Ga₂Pt₂Gd (P4/nmm, No. 129); r2SCAN meta-GGA; volume of the conventional unit cell (Z = 2) 184.5 Å³
MoTa₇ (Cmmm, No. 65); DFT (PBEsol); volume of the conventional unit cell (16 atoms) 278.1 Å³
SiSe₂ (P6₃22, No. 182); optB86b-vdW; volume of the conventional unit cell (Z = 4) 409.1 Å³; volume per atom 34.09 Å³
Ti3VC3N (R3m); SG4; volume of the conventional unit cell (hexagonal axes) 226.1 Å³; number of atoms in the cell 24
WSe₂ (Pa3̄, No. 205); DFT-LDA; volume of the conventional unit cell 228.6 Å³; number of atoms in the cell 12
Sc₃BC₃ (P4/mmm, No. 123); r2SCAN meta-GGA; volume of the conventional unit cell 86.31 Å³; number of atoms in the cell 7
CoAg (Fdd2); MACE-MPA-0 (machine-learned potential); volume of the conventional unit cell (Z = 16) 467.8 Å³
ZnMg₂O₃ (Immm, No. 71); r2SCAN meta-GGA; volume of the conventional unit cell (Z = 2) 113.3 Å³
TiSi₂ (Immm, No. 71); DFT (PBE); volume of the conventional unit cell 85.54 Å³; number of formula units Z 2
L12 TaIr3 (Pm-3m); r2SCAN meta-GGA; volume of the conventional unit cell 59.24 Å³; number of atoms in the cell 4
Mn₂KAsTe (I4mm, No. 107); r2SCAN meta-GGA; volume of the conventional unit cell 266.9 Å³; number of atoms in the cell 10; volume per atom 26.69 Å³
CuBS2 (I-42d); DFT-LDA; volume of the conventional unit cell 214.6 Å³; number of formula units Z 4
hcp Hf (P63/mmc); DFT-LDA (remark: doubtful); volume of the conventional unit cell 41.80 Å³; number of atoms in the cell 2
FeMo(SO4)3 (R-3); r2SCAN meta-GGA; volume of the conventional unit cell (hexagonal axes) 1365 Å³; number of formula units Z 6; volume per atom 13.38 Å³
InYAs₂ (P3m1, No. 156); r2SCAN meta-GGA; volume of the conventional unit cell (Z = 1) 108.8 Å³
ReMoTe4 (P-6m2); rev-vdW-DF2; volume of the conventional unit cell (6 atoms) 153.3 Å³
GaFe (Pm3̄m, No. 221); rSCAN; volume of the conventional unit cell (Z = 1) 25.42 Å³
Ru₃P₂ (P3̄m1, No. 164); DFT (PBEsol); volume of the conventional unit cell 67.55 Å³; number of formula units Z 1; volume per atom 13.51 Å³
CdS (R3̄m, No. 166); HSE06+D3; volume of the conventional unit cell (hexagonal axes, Z = 6) 285.6 Å³
Rb2AlBiH2 (Imm2); r2SCAN meta-GGA; volume of the conventional unit cell (Z = 2) 327.5 Å³
Ta3C (R-3m); r2SCAN meta-GGA; volume of the conventional unit cell (hexagonal axes) 180.7 Å³; number of atoms in the cell 12
Sn₃Ni₁₂Mo (P4/mmm, No. 123); r2SCAN meta-GGA; volume of the conventional unit cell 197.0 Å³; number of atoms in the cell 16
Pt₉FeMn₂ (P3̄m1, No. 164); PET-OMat-S (machine-learned potential); volume of the conventional unit cell (12 atoms) 180.6 Å³
Zn₄Sr₃Sb₄ (Immm, No. 71); DFT (PBEsol); volume of the conventional unit cell 559.9 Å³; number of formula units Z 2
Mn₂LaBaS₅ (P4/mmm, No. 123); WC; volume of the conventional unit cell (Z = 1) 193.7 Å³
Li3PaO4 (Pm-3n); r2SCAN meta-GGA; volume of the conventional unit cell (Z = 2) 158.7 Å³
AlB2-type YB₂; TM; volume of the conventional unit cell (3 atoms) 35.67 Å³
SnZn₃Cs₂Te₆ (C2/c, No. 15); r²SCAN+rVV10; volume of the conventional unit cell (96 atoms) 3495 Å³
Mn₂Ca₂N (P4/mmm, No. 123); PET-OMat-S (machine-learned potential); volume of the conventional unit cell (Z = 1) 96.47 Å³; volume per atom 19.29 Å³
AlTcGe (Cmcm, No. 63); r2SCAN meta-GGA; volume of the conventional unit cell (Z = 4) 170.3 Å³
Hf₂S₃Se (P3m1, No. 156); PET-OMAD-S+D3(BJ) (machine-learned potential); volume of the conventional unit cell 124.9 Å³; number of formula units Z 1
PbNb₈Ta₇C₁₆ (P1̄, No. 2); r2SCAN meta-GGA; volume of the conventional unit cell (Z = 1) 367.0 Å³